Calculated properties

Within r²SCAN, the Y-Sc-Zn compound YSc3Zn8 in P3m1 is found to have an Y-site Vzz of 0.53 ×10²¹ V/m² and an asymmetry parameter η of the Y EFG tensor of 0.00.